DFT results

r2SCAN+rVV10 predicts that N₂H₆AsF₅ (Ama2) has a n(H 1s) per atom summed over filled states of 0.4, a normalized first moment of the occupied H 1s projected density of states about the VBM of -6.16 eV, a n(F 2p) per atom summed over filled states of 5.6 and a normalized first moment of the occupied F 2p projected density of states about the VBM of -2.47 eV.
r²SCAN predicts that Ga₂ZnO₂ (P2₁/c) has a volume per atom of 14 Å³/atom.
HSE06 gives trirutile-type NiSb₂O₆ an electronic contribution to the dielectric constant of 4.09, a refraction index of 2.02, a linear birefringence of 0.100, a normal-incidence reflectance below the band gap of 0.114 and an electronic part of the polarisability (αel) of 12.2 Å³ per formula unit.
r2SCAN+rVV10 predicts that ZnCa₃P (Pnma) has a hole eff. mass (a direction) of 1.7 m0, a hole effective mass along the b axis of 2.1 m0 and a hole effective mass along the c axis of 2.3 m0.
r²SCAN predicts that Pu₃Cl₃F₅ (P6̄2m) has a net magnetization of 0.72 T and a spin polarization at the Fermi level of 100 %.
WC gives a CoRu₂Mo(112̄0) slab (P6̄m2) (thickness t = 8.1 Å) a magnetic moment per atom of 0.5 μB per atom.
r2SCAN+rVV10 gives amorphous gallium zinc oxide (Zn/(Ga+Zn) = 0.5) (remark: a learned potential made the glass; this method failed its lab check; its conductivities tend to be low) a kAF (T = 600 K) of 0.896 W/(m·K).
PBEsol+SOC predicts that CaPtSi3 (I4mm) has a resistivity ρ at 300 K of 24 μΩ-cm.
r2SCAN+SOC gives TaLaRa₂O₆ (C2/m) a VB spin splitting of 0.00 meV, a spin-splitting coefficient αVB of 0.00 eV Å, a conduction-band spin splitting of 0.00 meV and a spin-splitting coefficient αCB of 0.00 eV Å.
r²SCAN gives Zr3RhIr2 (Immm) a real dielectric function ε1(633 nm) of 2.7 and an ε2 at 633 nm of 25.
r2SCAN+SOC predicts that BSCl (Pnma) has a VB spin splitting of 0.00 meV, a spin-splitting coefficient αVB of 0.00 eV Å, a conduction-band spin splitting of 0.00 meV and a spin-splitting coefficient αCB of 0.00 eV Å.
r²SCAN gives keithconnite (Pd₂₀Te₇) a G of 23 GPa and a Young's modulus of 66 GPa.